Q: What does r²SCAN+U give for MgMn(CO3)2 (space group R-3)?
A: The rms thermal displacement of O atoms parallel to c at 298 K is 0.098 Å and the r.m.s. amplitude of thermal vibration of O transverse to the c-axis at T = 298 K is 0.079 Å.

Task: estimate the r²SCAN result for LaMgAuP2 (space group P3m1).
Answer: rms thermal displacement of P atoms parallel to c at 298 K 0.085 Å and r.m.s. amplitude of thermal vibration of P transverse to the c-axis at T = 298 K 0.083 Å

Task: estimate the r²SCAN+rVV10 result for 3R-ZrCl₂.
Answer: rms thermal displacement of Zr atoms parallel to c at 298 K 0.089 Å, r.m.s. amplitude of thermal vibration of Zr transverse to the c-axis at T = 298 K 0.070 Å, rms thermal displacement of Cl atoms parallel to c at 298 K 0.097 Å and r.m.s. amplitude of thermal vibration of Cl transverse to the c-axis at T = 298 K 0.088 Å

Q: What does r²SCAN give for NaBe4SbO7 (space group P63mc)?
A: The rms thermal displacement of O atoms parallel to c at 298 K is 0.070 Å and the r.m.s. amplitude of thermal vibration of O transverse to the c-axis at T = 298 K is 0.070 Å.

Q: What does r²SCAN give for Sr2CuO2Cl (space group R-3m)?
A: The rms thermal displacement of Cl atoms parallel to c at 298 K is 0.109 Å and the r.m.s. amplitude of thermal vibration of Cl transverse to the c-axis at T = 298 K is 0.126 Å.

Q: What does r²SCAN+U give for Mn₃YSr₂O₈ (space group P4/mmm)?
A: The rms thermal displacement of Sr atoms parallel to c at 298 K is 0.083 Å, the r.m.s. amplitude of thermal vibration of Sr transverse to the c-axis at T = 298 K is 0.082 Å, the rms thermal displacement of Y atoms parallel to c at 298 K is 0.075 Å, the r.m.s. amplitude of thermal vibration of Y transverse to the c-axis at T = 298 K is 0.063 Å, the rms thermal displacement of Mn atoms parallel to c at 298 K is 0.064 Å and the r.m.s. amplitude of thermal vibration of Mn transverse to the c-axis at T = 298 K is 0.058 Å.

Q: What does r²SCAN give for CuGeON (space group Pmc2₁)?
A: The u_rms(Cu) along a at 298 K is 0.109 Å, the RMS atomic displacement (Cu, b axis, 298 K) is 0.084 Å, the rms thermal displacement of Cu atoms parallel to c at 298 K is 0.091 Å, the u_rms(Ge) along a at 298 K is 0.065 Å, the RMS atomic displacement (Ge, b axis, 298 K) is 0.067 Å and the rms thermal displacement of Ge atoms parallel to c at 298 K is 0.074 Å.

Q: What does r²SCAN give for NaYPO₄F (space group C2/m)?
A: The u_rms(Na) along a at 298 K is 0.180 Å, the RMS atomic displacement (Na, b axis, 298 K) is 0.110 Å, the rms thermal displacement of Na atoms parallel to c at 298 K is 0.133 Å, the u_rms(Y) along a at 298 K is 0.067 Å, the RMS atomic displacement (Y, b axis, 298 K) is 0.064 Å and the rms thermal displacement of Y atoms parallel to c at 298 K is 0.066 Å.

Task: estimate the r²SCAN result for Yb₄OCl₆ (space group P6₃mc).
Answer: rms thermal displacement of Yb atoms parallel to c at 298 K 0.116 Å, r.m.s. amplitude of thermal vibration of Yb transverse to the c-axis at T = 298 K 0.125 Å, rms thermal displacement of O atoms parallel to c at 298 K 0.103 Å, r.m.s. amplitude of thermal vibration of O transverse to the c-axis at T = 298 K 0.100 Å, rms thermal displacement of Cl atoms parallel to c at 298 K 0.127 Å and r.m.s. amplitude of thermal vibration of Cl transverse to the c-axis at T = 298 K 0.125 Å

Q: What does r²SCAN give for MnGa2AlS6 (space group C2/c)?
A: The u_rms(Mn) along a at 298 K is 0.095 Å, the RMS atomic displacement (Mn, b axis, 298 K) is 0.079 Å, the rms thermal displacement of Mn atoms parallel to c at 298 K is 0.093 Å, the u_rms(Ga) along a at 298 K is 0.090 Å, the RMS atomic displacement (Ga, b axis, 298 K) is 0.088 Å and the rms thermal displacement of Ga atoms parallel to c at 298 K is 0.085 Å.

Task: estimate the r²SCAN+U result for NiBiLa₂O₆ (space group P2₁/c).
Answer: u_rms(Ni) along a at 298 K 0.070 Å, RMS atomic displacement (Ni, b axis, 298 K) 0.072 Å, rms thermal displacement of Ni atoms parallel to c at 298 K 0.070 Å, u_rms(O) along a at 298 K 0.095 Å, RMS atomic displacement (O, b axis, 298 K) 0.095 Å and rms thermal displacement of O atoms parallel to c at 298 K 0.098 Å

Q: What does r²SCAN give for Ga3AlP4 (space group I-42m)?
A: The rms thermal displacement of Ga atoms parallel to c at 298 K is 0.083 Å, the r.m.s. amplitude of thermal vibration of Ga transverse to the c-axis at T = 298 K is 0.083 Å, the rms thermal displacement of Al atoms parallel to c at 298 K is 0.082 Å, the r.m.s. amplitude of thermal vibration of Al transverse to the c-axis at T = 298 K is 0.083 Å, the rms thermal displacement of P atoms parallel to c at 298 K is 0.077 Å and the r.m.s. amplitude of thermal vibration of P transverse to the c-axis at T = 298 K is 0.078 Å.

Task: estimate the r²SCAN result for Ca₂B₂O₅ (space group P2₁/c).
Answer: u_rms(O) along a at 298 K 0.111 Å, RMS atomic displacement (O, b axis, 298 K) 0.089 Å and rms thermal displacement of O atoms parallel to c at 298 K 0.087 Å

Q: What does r²SCAN+rVV10 give for TlTeF₅ (space group Pnma)?
A: The u_rms(F) along a at 298 K is 0.190 Å, the RMS atomic displacement (F, b axis, 298 K) is 0.190 Å and the rms thermal displacement of F atoms parallel to c at 298 K is 0.183 Å.

Task: estimate the r²SCAN result for Fe₂YSi₂ (space group I4/mmm).
Answer: rms thermal displacement of Y atoms parallel to c at 298 K 0.074 Å, r.m.s. amplitude of thermal vibration of Y transverse to the c-axis at T = 298 K 0.065 Å, rms thermal displacement of Fe atoms parallel to c at 298 K 0.064 Å, r.m.s. amplitude of thermal vibration of Fe transverse to the c-axis at T = 298 K 0.076 Å, rms thermal displacement of Si atoms parallel to c at 298 K 0.070 Å and r.m.s. amplitude of thermal vibration of Si transverse to the c-axis at T = 298 K 0.071 Å

Task: estimate the r²SCAN+rVV10 result for CaRbSb (space group P4/nmm).
Answer: rms thermal displacement of Rb atoms parallel to c at 298 K 0.155 Å, r.m.s. amplitude of thermal vibration of Rb transverse to the c-axis at T = 298 K 0.198 Å, rms thermal displacement of Ca atoms parallel to c at 298 K 0.143 Å, r.m.s. amplitude of thermal vibration of Ca transverse to the c-axis at T = 298 K 0.114 Å, rms thermal displacement of Sb atoms parallel to c at 298 K 0.130 Å and r.m.s. amplitude of thermal vibration of Sb transverse to the c-axis at T = 298 K 0.121 Å

Task: estimate the r²SCAN+rVV10 result for C₆H₁₅BrN₃NaO₃ (space group P31c).
Answer: rms thermal displacement of Na atoms parallel to c at 298 K 0.136 Å, r.m.s. amplitude of thermal vibration of Na transverse to the c-axis at T = 298 K 0.135 Å, rms thermal displacement of C atoms parallel to c at 298 K 0.127 Å, r.m.s. amplitude of thermal vibration of C transverse to the c-axis at T = 298 K 0.121 Å, rms thermal displacement of O atoms parallel to c at 298 K 0.134 Å and r.m.s. amplitude of thermal vibration of O transverse to the c-axis at T = 298 K 0.135 Å

Q: What does r²SCAN+rVV10 give for In2TeSe4 (space group I4/m)?
A: The rms thermal displacement of In atoms parallel to c at 298 K is 0.094 Å, the r.m.s. amplitude of thermal vibration of In transverse to the c-axis at T = 298 K is 0.144 Å, the rms thermal displacement of Te atoms parallel to c at 298 K is 0.107 Å, the r.m.s. amplitude of thermal vibration of Te transverse to the c-axis at T = 298 K is 0.129 Å, the rms thermal displacement of Se atoms parallel to c at 298 K is 0.122 Å and the r.m.s. amplitude of thermal vibration of Se transverse to the c-axis at T = 298 K is 0.120 Å.

Task: estimate the r²SCAN result for RhCuSr₂O₅ (space group Cmc2₁).
Answer: u_rms(Rh) along a at 298 K 0.057 Å, RMS atomic displacement (Rh, b axis, 298 K) 0.078 Å, rms thermal displacement of Rh atoms parallel to c at 298 K 0.063 Å, u_rms(O) along a at 298 K 0.079 Å, RMS atomic displacement (O, b axis, 298 K) 0.094 Å and rms thermal displacement of O atoms parallel to c at 298 K 0.096 Å

Task: estimate the r²SCAN result for NbScO₄ (space group Pnc2).
Answer: u_rms(Sc) along a at 298 K 0.065 Å, RMS atomic displacement (Sc, b axis, 298 K) 0.068 Å, rms thermal displacement of Sc atoms parallel to c at 298 K 0.072 Å, u_rms(Nb) along a at 298 K 0.058 Å, RMS atomic displacement (Nb, b axis, 298 K) 0.058 Å and rms thermal displacement of Nb atoms parallel to c at 298 K 0.063 Å

Task: estimate the r²SCAN+U result for ZnCoF4 (space group P21/c).
Answer: u_rms(Zn) along a at 298 K 0.085 Å, RMS atomic displacement (Zn, b axis, 298 K) 0.090 Å, rms thermal displacement of Zn atoms parallel to c at 298 K 0.085 Å, u_rms(Co) along a at 298 K 0.082 Å, RMS atomic displacement (Co, b axis, 298 K) 0.085 Å and rms thermal displacement of Co atoms parallel to c at 298 K 0.082 Å

Task: estimate the r²SCAN result for HfEuS₃ (space group Pnma).
Answer: u_rms(S) along a at 298 K 0.092 Å, RMS atomic displacement (S, b axis, 298 K) 0.094 Å and rms thermal displacement of S atoms parallel to c at 298 K 0.097 Å

Task: estimate the r²SCAN+rVV10 result for Pb₂KI₅ (space group I4/mcm).
Answer: rms thermal displacement of K atoms parallel to c at 298 K 0.203 Å, r.m.s. amplitude of thermal vibration of K transverse to the c-axis at T = 298 K 0.207 Å, rms thermal displacement of Pb atoms parallel to c at 298 K 0.198 Å, r.m.s. amplitude of thermal vibration of Pb transverse to the c-axis at T = 298 K 0.174 Å, rms thermal displacement of I atoms parallel to c at 298 K 0.169 Å and r.m.s. amplitude of thermal vibration of I transverse to the c-axis at T = 298 K 0.157 Å

Q: What does r²SCAN give for Li₆GdB₃O₉ (space group P2₁/c)?
A: The u_rms(B) along a at 298 K is 0.080 Å, the RMS atomic displacement (B, b axis, 298 K) is 0.078 Å, the rms thermal displacement of B atoms parallel to c at 298 K is 0.087 Å, the u_rms(O) along a at 298 K is 0.094 Å, the RMS atomic displacement (O, b axis, 298 K) is 0.090 Å and the rms thermal displacement of O atoms parallel to c at 298 K is 0.109 Å.

Q: What does r²SCAN give for YRaLiS₃ (space group Cmcm)?
A: The u_rms(Y) along a at 298 K is 0.080 Å, the RMS atomic displacement (Y, b axis, 298 K) is 0.097 Å, the rms thermal displacement of Y atoms parallel to c at 298 K is 0.076 Å, the u_rms(S) along a at 298 K is 0.089 Å, the RMS atomic displacement (S, b axis, 298 K) is 0.097 Å and the rms thermal displacement of S atoms parallel to c at 298 K is 0.093 Å.

Q: What does r²SCAN give for ScMnZnS₄ (space group Imma)?
A: The u_rms(Zn) along a at 298 K is 0.103 Å, the RMS atomic displacement (Zn, b axis, 298 K) is 0.107 Å, the rms thermal displacement of Zn atoms parallel to c at 298 K is 0.102 Å, the u_rms(Mn) along a at 298 K is 0.103 Å, the RMS atomic displacement (Mn, b axis, 298 K) is 0.095 Å and the rms thermal displacement of Mn atoms parallel to c at 298 K is 0.086 Å.

Task: estimate the r²SCAN+rVV10 result for DySI (space group Pmmn).
Answer: u_rms(I) along a at 298 K 0.117 Å, RMS atomic displacement (I, b axis, 298 K) 0.228 Å and rms thermal displacement of I atoms parallel to c at 298 K 0.127 Å

Q: What does r²SCAN+U give for Ni2Mn3O8 (space group C2/m)?
A: The u_rms(Ni) along a at 298 K is 0.067 Å, the RMS atomic displacement (Ni, b axis, 298 K) is 0.060 Å, the rms thermal displacement of Ni atoms parallel to c at 298 K is 0.071 Å, the u_rms(Mn) along a at 298 K is 0.063 Å, the RMS atomic displacement (Mn, b axis, 298 K) is 0.052 Å and the rms thermal displacement of Mn atoms parallel to c at 298 K is 0.053 Å.

Task: estimate the r²SCAN result for Sc₄Y₃LaO₁₂ (space group Pm).
Answer: u_rms(La) along a at 298 K 0.071 Å, RMS atomic displacement (La, b axis, 298 K) 0.070 Å, rms thermal displacement of La atoms parallel to c at 298 K 0.068 Å, u_rms(Y) along a at 298 K 0.072 Å, RMS atomic displacement (Y, b axis, 298 K) 0.084 Å and rms thermal displacement of Y atoms parallel to c at 298 K 0.065 Å

Task: estimate the r²SCAN+rVV10 result for SnMgBaSb₂ (space group Cmc2₁).
Answer: u_rms(Ba) along a at 298 K 0.110 Å, RMS atomic displacement (Ba, b axis, 298 K) 0.113 Å, rms thermal displacement of Ba atoms parallel to c at 298 K 0.140 Å, u_rms(Mg) along a at 298 K 0.118 Å, RMS atomic displacement (Mg, b axis, 298 K) 0.117 Å and rms thermal displacement of Mg atoms parallel to c at 298 K 0.134 Å

Task: estimate the r²SCAN result for ZrGe2O6 (space group P-31m).
Answer: rms thermal displacement of Zr atoms parallel to c at 298 K 0.051 Å, r.m.s. amplitude of thermal vibration of Zr transverse to the c-axis at T = 298 K 0.060 Å, rms thermal displacement of Ge atoms parallel to c at 298 K 0.060 Å, r.m.s. amplitude of thermal vibration of Ge transverse to the c-axis at T = 298 K 0.050 Å, rms thermal displacement of O atoms parallel to c at 298 K 0.067 Å and r.m.s. amplitude of thermal vibration of O transverse to the c-axis at T = 298 K 0.064 Å

Q: What does r²SCAN+U give for CrO (space group Cccm)?
A: The u_rms(Cr) along a at 298 K is 0.086 Å, the RMS atomic displacement (Cr, b axis, 298 K) is 0.084 Å, the rms thermal displacement of Cr atoms parallel to c at 298 K is 0.065 Å, the u_rms(O) along a at 298 K is 0.085 Å, the RMS atomic displacement (O, b axis, 298 K) is 0.085 Å and the rms thermal displacement of O atoms parallel to c at 298 K is 0.067 Å.